DFT-r2SCAN gives Sr4ScO5 in I4/m (remark: the magnetic order is undecided) a spin polarization ratio at the Fermi energy (absolute value) of 4 %.